When Sc6RhAl2 [P-62m] is calculated with r2SCAN, the resistivity times mean free path along worst axis is 42.4 ×10⁻¹⁶ Ω m² and the spin polarisation of current is 15 %. We ran r2SCAN on CaYSn2 [No. 26] and found that its resistivity times mean free path along worst axis is 45.4 ×10⁻¹⁶ Ω m². We ran r2SCAN on ω-elemental iron and found that its resistivity times mean free path along worst axis is 8.47 ×10⁻¹⁶ Ω m² and its spin polarisation of current is 50 %. When Pd3PtIn2 [No. 65] is calculated with r2SCAN, the resistivity times mean free path along worst axis is 19.4 ×10⁻¹⁶ Ω m². We ran r2SCAN+rVV10 on Ba5BiP2 [No. 140] and found that its resistivity times mean free path along worst axis is 608 ×10⁻¹⁶ Ω m² and its spin polarisation of current is 87 %. We ran r2SCAN+rVV10 on Ca3Rh2Bi3 [Cmcm] and found that its resistivity times mean free path along worst axis is 36.3 ×10⁻¹⁶ Ω m². When BaAuIn2Sn [No. 44] is calculated with r2SCAN, the resistivity times mean free path along worst axis is 33.7 ×10⁻¹⁶ Ω m². When HfZrNi2 [Amm2] is calculated with r2SCAN, the resistivity times mean free path along worst axis is 19.4 ×10⁻¹⁶ Ω m². When La2MgPd3Al4 [No. 115] is calculated with r2SCAN, the resistivity times mean free path along worst axis is 34.8 ×10⁻¹⁶ Ω m². When Sr2Ir7In12 [No. 174] is calculated with r2SCAN, the resistivity times mean free path along worst axis is 29.2 ×10⁻¹⁶ Ω m². We ran r2SCAN on HfNiRh2 [No. 123] and found that its resistivity times mean free path along worst axis is 11.5 ×10⁻¹⁶ Ω m² and its spin polarisation of current is -21 %. We ran r2SCAN on Hf2ZrC3 [No. 164] and found that its resistivity times mean free path along worst axis is 29.8 ×10⁻¹⁶ Ω m². We ran r2SCAN on Ca3In2Ga4 [No. 12] and found that its resistivity times mean free path along worst axis is 41.3 ×10⁻¹⁶ Ω m². When ZnIn3Sn [No. 14] is calculated with r2SCAN, the resistivity times mean free path along worst axis is 18.8 ×10⁻¹⁶ Ω m². When La4RuSeS2 [No. 10] is calculated with r2SCAN+rVV10, the resistivity times mean free path along worst axis is 33.1 ×10⁻¹⁶ Ω m². When V3WIr4 [No. 65] is calculated with r2SCAN, the resistivity times mean free path along worst axis is 14.6 ×10⁻¹⁶ Ω m² and the spin polarisation of current is 8 %. We ran r2SCAN on Sc6Ir5In [Immm] and found that its resistivity times mean free path along worst axis is 46.3 ×10⁻¹⁶ Ω m². We ran r2SCAN on Y2RhPd3Ge4 [P-4m2] and found that its resistivity times mean free path along worst axis is 17.7 ×10⁻¹⁶ Ω m². We ran r2SCAN on RhPdCu [No. 129] and found that its resistivity times mean free path along worst axis is 10.6 ×10⁻¹⁶ Ω m². We ran r2SCAN on NiPtSi [No. 62] and found that its resistivity times mean free path along worst axis is 18.9 ×10⁻¹⁶ Ω m². When Sc2ZrRu [No. 71] is calculated with r2SCAN, the resistivity times mean free path along worst axis is 17.4 ×10⁻¹⁶ Ω m². When Pd5SiSb [No. 123] is calculated with r2SCAN, the resistivity times mean free path along worst axis is 16.8 ×10⁻¹⁶ Ω m². When La3Mg2Ni4 [No. 12] is calculated with r2SCAN, the resistivity times mean free path along worst axis is 43.0 ×10⁻¹⁶ Ω m². We ran r2SCAN on Zr2Rh5Sb [Pbam] and found that its resistivity times mean free path along worst axis is 408 ×10⁻¹⁶ Ω m².